First-principles data

## sodium aluminum telluride NaAlTe2 (No. 122)
a fit to the RPA's screening (on r2SCAN's bands) results
range-separation parameter of the model dielectric function: 1.08 Å⁻¹

## dibarium silicide (Ba2Si) (No. 62)
a fit to the RPA's screening (on r2SCAN's bands) results
range-separation parameter of the model dielectric function: 1.12 Å⁻¹

## BeSiO3 (No. 72)
a fit to the RPA's screening (on r2SCAN's bands) results
range-separation parameter of the model dielectric function: 1.42 Å⁻¹

## orthorhombic lead dibromide
a fit to the RPA's screening (on r2SCAN's bands) results
range-separation parameter of the model dielectric function: 1.19 Å⁻¹

## Cs4Te2Se3S (P1)
a fit to the RPA's screening (on r2SCAN's bands) results
range-separation parameter of the model dielectric function: 1.13 Å⁻¹

## SrSbF5 (Pbcm)
a fit to the RPA's screening (on r2SCAN's bands) results
range-separation parameter of the model dielectric function: 1.39 Å⁻¹

## Cs2ZnGeS4 (C2)
a fit to the RPA's screening (on r2SCAN's bands) results
range-separation parameter of the model dielectric function: 1.21 Å⁻¹

## lithium silver iodide LiAgI2 (No. 129)
a fit to the RPA's screening (on r2SCAN's bands) results
range-separation parameter of the model dielectric function: 1.20 Å⁻¹

## CaAl2Se4 (Cccm)
a fit to the RPA's screening (on r2SCAN's bands) results
range-separation parameter of the model dielectric function: 1.20 Å⁻¹

## Tl3SbS3 (No. 160)
a fit to the RPA's screening (on r2SCAN's bands) results
range-separation parameter of the model dielectric function: 1.18 Å⁻¹

## disilver dimolybdate (Ag2Mo2O7) (No. 2)
a fit to the RPA's screening (on r2SCAN's bands) results
range-separation parameter of the model dielectric function: 1.38 Å⁻¹

## mercury(II) iodide (HgI2) (No. 122)
a fit to the RPA's screening (on r2SCAN's bands) results
range-separation parameter of the model dielectric function: 1.13 Å⁻¹

## ordered Sn0.5Ge0.5I2 (No. 4)
a fit to the RPA's screening (on r2SCAN's bands) results
range-separation parameter of the model dielectric function: 1.12 Å⁻¹

## C2H (No. 166)
a fit to the RPA's screening (on r2SCAN's bands) results
range-separation parameter of the model dielectric function: 1.51 Å⁻¹

## SrAlPbH (P3m1)
a fit to the RPA's screening (on r2SCAN's bands) results
range-separation parameter of the model dielectric function: 1.14 Å⁻¹

## lead indium tantalate (Pb2InTaO6) (No. 225)
a fit to the RPA's screening (on r2SCAN's bands) results
range-separation parameter of the model dielectric function: 1.38 Å⁻¹

## orthorhombic dicalcium silicide
a fit to the RPA's screening (on r2SCAN's bands) results
range-separation parameter of the model dielectric function: 1.16 Å⁻¹

## Th2AlSiN5 (No. 46)
a fit to the RPA's screening (on r2SCAN's bands) results
range-separation parameter of the model dielectric function: 1.44 Å⁻¹

## strontium magnesium hydride Sr2Mg3H10 (No. 12)
a fit to the RPA's screening (on r2SCAN's bands) results
range-separation parameter of the model dielectric function: 1.21 Å⁻¹

## BaBeP2O7 (C2)
a fit to the RPA's screening (on r2SCAN's bands) results
range-separation parameter of the model dielectric function: 1.44 Å⁻¹

## barium carbodiimide (BaCN2) (No. 166)
a fit to the RPA's screening (on r2SCAN's bands) results
range-separation parameter of the model dielectric function: 1.25 Å⁻¹

## tricalcium dinitride (Ca3N2) (No. 167)
a fit to the RPA's screening (on r2SCAN's bands) results
range-separation parameter of the model dielectric function: 1.27 Å⁻¹

## potassium copper selenide KCuSe (No. 194)
a fit to the RPA's screening (on r2SCAN's bands) results
range-separation parameter of the model dielectric function: 1.20 Å⁻¹

## B-type yttrium(III) oxide
a fit to the RPA's screening (on r2SCAN's bands) results
range-separation parameter of the model dielectric function: 1.43 Å⁻¹